Calculated properties

According to r²SCAN+rVV10, the In(101) (I4/mmm)/VFeSb(110) (F-43m) interface (remark: this method failed a lab check: work of separation) has a work of separation of 1.87 J/m².